First-principles data

According to DFT-r2SCAN, La4Ga3 [R-3] has an E_hull of 84 meV atom⁻¹, a cohesive energy of the solid of 3.99 eV per atom, a DOS(E_F) of 0.98 per eV per atom, a bare linear specific-heat coefficient γ_b of 16.17 mJ/(mol K²) and a D_calc of 6.49 g/cc.